Simulation summary

Crystal & Symmetry & Case & Theory & Remark & Result \\
\hline
La$_{2}$Pd$_{4}$Al$_{3}$Sn & P$\bar{4}$m2 & - & r2SCAN meta-GGA & - & reflection dip wavelength λ$_{dip}$ 400 nm; R at the reflectance dip 30 % \\
UCs$_{2}$Se$_{4}$ & #139 & - & HSE06 hybrid DFT & - & theoretical energy band gap 1.0 eV \\
Y6Al2SiS14 & P3 & - & r2SCAN meta-GGA & - & electron effective mass 1.60 mₑ \\
Y$_{5}$Rh$_{2}$Ag & I4/mcm & - & r2SCAN meta-GGA & - & mean atomic volume 25 Å^3/atom \\
AlGeI & Cmcm & - & r2SCAN+rVV10 & - & E$_{hull}$ 24 meV per atom; crystal binding energy relative to isolated atoms 3.39 eV atom⁻¹; mass per unit volume 4.15 g/cm³; formation energy with SOC -0.295 eV atom⁻¹ \\
Am$_{2}$Pd$_{2}$Zn & Immm & - & r2SCAN meta-GGA & - & average QTAIM charge of Am 1.04 e; average QTAIM charge of Pd -1.00 e; average QTAIM charge of Zn -0.09 e \\
Au$_{2}$PdIn & P4/mmm & (100)-oriented surface, terminated by half a plane of AuIn, with AuPd beneath & r2SCAN meta-GGA & - & surface relaxation Δz of the outer Au atoms (relative to the slab center, outward positive) -0.28 Å; surface relaxation Δz of the outer In atoms (relative to the slab center, outward positive) -0.18 Å \\
CrCo$_{2}$Sn & Fm$\bar{3}$m & constrained to the CrRh$_{2}$Sn lattice & GGA-PBEsol & - & mean distance to the closest neighbouring atom 2.688 Å; average Co-site bond length (8 nearest neighbors) 2.688 Å \\
CsCaDyCl6 & P312 & - & r2SCAN+rVV10 shifted to the HSE06 gap & - & ordinary-ray index of refraction at a wavelength of 589 nm 1.63; real part of the refractive index for E ∥ c at 589 nm 1.62 \\
Hf$_{2}$VIr$_{3}$ & R$\bar{3}$m & 193Ir Mössbauer spectrum & r2SCAN meta-GGA & - & δ(Ir) relative to metallic Ir 1.24 mm/s \\
Sr$_{3}$Ir$_{3}$Ga$_{8}$ & Immm & - & r2SCAN meta-GGA & - & reflectivity for light of wavelength 450 nm 50 %; reflectivity for light of wavelength 550 nm 49 %; reflectivity for light of wavelength 633 nm 51 %; reflectivity for light of wavelength 650 nm 52 % \\
CsCuNpS$_{3}$ & Cmcm & - & HSE06 hybrid DFT & - & high-frequency dielectric constant ε$_{∞}$ 5.47; optical index n 2.34; birefringence δ 0.515; sub-bandgap reflectance 0.161; electronic polarizability α$_{e}$ 22.2 Å³ per formula unit \\
WAsS$_{2}$ & P3 & - & r2SCAN+rVV10 & - & magnetic moment per atom 0.0 μ_B/atom \\
Sr$_{2}$CuAl$_{7}$ & P$\bar{4}$m2 & - & r2SCAN meta-GGA & - & unscreened plasma energy of the conduction electrons 4.09 eV; minimum Drude plasma frequency over polarization directions 1.93 eV; energy of the lowest-lying plasmon 12.88 eV; absorptance averaged over the solar spectrum in the opaque limit 40 %; fraction of daylight transmitted by a 10-nm-thick film 17 %; hyperbolic bandwidth 0.00 eV \\
thallium(I) arsenate & P6$_{3}$ & - & r2SCAN meta-GGA & - & maximum thickness-shear-mode (TSM) coupling coefficient k² 2.0 %; largest effective transverse piezoelectric coefficient of a clamped film 0.21 C m⁻²; highest figure of merit for piezoelectric energy harvesting 0.41 GPa \\
hexagonal TaB$_{2}$(10$\bar{1}$1) contact on bixbyite Gd$_{2}$O$_{3}$(110) & - & - & r2SCAN+rVV10 with HSE06 band edges & this method failed a lab check: a barrier's change between two metals on one substrate; 4f levels left out & electron barrier height 1.92 eV; hole barrier height 3.47 eV \\
HfSeTe & I2$_{1}$2$_{1}$2$_{1}$ & - & DFT-LDA & doubtful: it includes the strain energy of another functional's geometry & ΔE$_{f}$ -0.6 eV atom⁻¹ \\
Sc2Mg3Fe2 & Cmmm & - & r2SCAN meta-GGA & - & worst-axis ρ$_{0λ}$ 126 ×10⁻¹⁶ Ω m² \\
CaMo$_{2}$O$_{4}$ & Cmcm & - & r2SCAN+U & - & electron DOS effective mass 4.9 mₑ; N$_{C}$ (300 K) 2.7e+20 cm⁻³; spacing of the two lowest conduction bands in the spin channel of the CBM 0.00 eV; effective mass (holes) 4.9 mₑ; effective hole mass for density of states calculations 5.2 mₑ; 300 K effective density of valence-band states N$_{V}$ 2.9e+20 cm⁻³ \\
ThCr2Si2-type SmIr$_{2}$Si$_{2}$ & - & dilute point defect B$_\text{Si}$ & r2SCAN meta-GGA & - & solution energy E$_{sol}$ at solute saturation 0.51 eV; change in volume on solute incorporation -4.7 Å³ per solute atom \\
Zn2InSb2 & P-3m1 & - & PET-OMat-S (machine-learned potential) & without LO-TO splitting & highest Γ-point phonon frequency 142 1/cm \\
Mg$_{3}$PtAg$_{2}$ & P$\bar{3}$m1 & - & r2SCAN meta-GGA & - & mean interband ε″ (800–2500 nm) 28 \\
Mg$_{12}$In$_{6}$Al & R$\bar{3}$ & - & r2SCAN meta-GGA & - & In 5s electron count per atom (filled states) 1.6; occupied In 5s band centre relative to E$_{F}$ -5.52 eV; In 5p electron count per atom (filled states) 3.2; occupied In 5p band centre relative to E$_{F}$ -2.52 eV; Al 3p electron count per atom (filled states) 2.6; occupied Al 3p band centre relative to E$_{F}$ -3.07 eV \\
V9Au2Al & Pmmm & - & r2SCAN meta-GGA & - & V 3d electron count per atom (filled states) 4.0; occupied V 3d band centre relative to E$_{F}$ -1.49 eV; Au 5d electron count per atom (filled states) 9.4; occupied Au 5d band centre relative to E$_{F}$ -5.98 eV; Al 3p electron count per atom (filled states) 2.7; occupied Al 3p band centre relative to E$_{F}$ -2.76 eV \\
CaYAg2Ga4 & Amm2 & - & r2SCAN meta-GGA & - & real part of the dielectric function at 633 nm -3.0; ε$_{2}$ at 633 nm 20 \\
BaSrSi & Pnma & - & r2SCAN meta-GGA & - & electron effective mass 0.92 mₑ \\
lisiguangite (BiCuPtS$_{3}$) & - & - & r2SCAN meta-GGA & - & largest longitudinal component of the piezoelectric stress tensor in any direction 0.00 C m⁻²; largest longitudinal piezoelectric modulus d 0.9 pC/N; maximum shear piezoelectric charge constant 9.3 pC/N; magnitude of the hydrostatic piezoelectric coefficient d$_{h}$ 0.0 pC/N; maximum longitudinal piezoelectric voltage coefficient g$_{33}$* 3.8 mV m/N; maximum piezoelectric coupling k² for the thickness mode 0.0 % \\
zinc cyanamide & I$\bar{4}$2d & - & r2SCAN meta-GGA & - & B$_{0}$ 79 GPa \\
Ti$_{4}$Ge$_{2}$N$_{7}$ & R$\bar{3}$m & - & r2SCAN meta-GGA & - & ΔE$_{f}$ -1.2 eV atom⁻¹ \\
SrMgYWO6 & Cm & - & r2SCAN meta-GGA & - & mean atomic volume 13 Å^3/atom \\
Ag$_{2}$InGaTe$_{4}$ & I$\bar{4}$ & point defect In$_\text{Ga}$, in the growth environment that most promotes this defect & r2SCAN+rVV10 with HSE06 band edges & - & formation energy in the 0 charge state with the Fermi level at the valence band maximum 0.04 eV \\
Pd$_{2}$AgSe & Cmcm & - & r2SCAN meta-GGA & - & bare plasma frequency ω$_{pl}$ 4.67 eV; Fermi velocity v$_{F}$ (rms) 5.15 ×10⁵ m/s; ρλ 12.6 ×10⁻¹⁶ Ω m²; minimum plasma frequency 4.18 eV; ħω_p (max) 5.03 eV; ρλ along the most favorable axis 11.2 ×10⁻¹⁶ Ω m² \\